Calculated properties

| compound | space group | case | theory | remark | result |
|---|---|---|---|---|---|
| CrFeNi$_{2}$ | P4/mmm | - | r²SCAN | - | log-log slope of magnetic moment versus volume 1.01; incompressibility K 174 GPa |
| Hf$_{4}$AuC$_{2}$ | Cmcm | - | r²SCAN | - | absorptive part of the interband relative permittivity at 0.5 eV 44; absorptive part of the interband relative permittivity at 0.75 eV 34; absorptive part of the interband relative permittivity at 1 eV 26; absorptive part of the interband relative permittivity at 1.25 eV 23; absorptive part of the interband relative permittivity at 1.5 eV 21; absorptive part of the interband relative permittivity at 2 eV 11 |
| NaBaNdSi$_{3}$O$_{9}$ | P2$_{1}$2$_{1}$2$_{1}$ | - | HSE | 4f levels left out | calculated energy band gap 6.6 eV |
| SrMgB$_{2}$O$_{5}$ | P2$_{1}$/c | - | r²SCAN | - | relative change in cell parameter a (%) for a relative volume change of 1% 0.70; percent change in lattice parameter b per 1% change in volume 0.18; percent change in lattice parameter c per 1% change in volume 0.11 |
| LiTl3Mn2Cl8 | P-3m1 | - | r2SCAN+U+rVV10 | - | electron band mass 1.20 m0 |
| Zn$_{3}$BeSe$_{4}$ | I$\bar{4}$2m | (001) surface, outermost layer half a plane of Zn, subsurface 2 Se, from the bulk band edges | HSE | - | conduction band minimum below the vacuum level 2.9 eV |
| MnRh$_{6}$In$_{5}$ | Cmmm | - | GGA-PBEsol | - | magnetization M 0.4 Bohr magnetons per atom |
| ordered Ba$_{0.5}$Sr$_{0.5}$F | R$\bar{3}$m | (0001) in-plane biaxial strain of -1.5% | GGA-PBEsol | - | minimum optical phonon frequency ω$_{min}$ at the Γ point (imaginary modes negative) 72.02 cm-1 |
| Zr$_{3}$Ni$_{3}$Sb$_{4}$ | I$\bar{4}$3d | - | r2SCAN + SOC | The undoped crystal's own electrons and holes change the coefficient by 10 μV/K or more up to 10¹⁹ per cm³ at 600 K and up to 10²⁰ at 900 K, and the second set's often at heavier doping and lower temperature too. Those values, of which some even have their sign reversed, hang on the gap, and on giving electrons and holes the same relaxation time. HSE06 gives these bands a gap of 0.55 eV | intrinsic σ/τ at 300 K 0.00035 ×10¹⁸ per Ω m s; intrinsic σ/τ at 600 K 0.11 ×10¹⁸ per Ω m s; intrinsic σ/τ at 900 K 0.83 ×10¹⁸ per Ω m s |
| BiTeF | P6$_{3}$mc | (0001) in-plane biaxial strain of -2% | GGA-PBEsol | without LO-TO splitting | ω$_{max}$(Γ) 223 cm-1 |
| Zn$_{2}$TiMoN$_{4}$ | Pm | - | r²SCAN | - | ρ 6.42 g/cm^3; signed distance to the hull of all other phases (positive above) 156 meV per atom; atomization energy per atom 4.68 eV per atom; density of states at the Fermi level 0.11 per eV per atom |
| P-62m Pd2Ge(10-10) on Cmcm Pd3Te2(010) | - | - | r2SCAN+rVV10 | - | minimum interfacial distance 2.45 Å; Φ(Pd$_{2}$Ge) − Φ(Pd$_{3}$Te$_{2}$) -0.05 eV |
| MgCu$_{2}$In | Fm$\bar{3}$m | - | r²SCAN | - | reflectivity at 450 nm 75 %; reflectivity at 550 nm 66 %; reflectivity at 633 nm 61 %; reflectivity at 650 nm 59 % |
| CaYAu$_{2}$Ga$_{4}$ | Amm2 | (100) surface, outermost layer half a plane of CaAu, subsurface Ga | r²SCAN | - | mean in-plane tensile surface stress 1.1 N/m |
| Zr4Ir7Ga6 | Im-3m | - | r²SCAN | - | electric field gradient V$_{zz}$ at Zr 15.4 ×10²¹ V/m²; η$_{Q}$(Zr) 0.00; Zr quadrupolar coupling magnitude 65.5 MHz; highest Zr NQR frequency 19.7 MHz; electric field gradient V$_{zz}$ at Ga -2.71 ×10²¹ V/m²; η$_{Q}$(Ga) 0.00 |
| TaVN | P31m | - | PBEsol+SOC | doubtful: it includes the strain energy of another functional's geometry | ΔE$_{f}$ -1.0 eV per atom |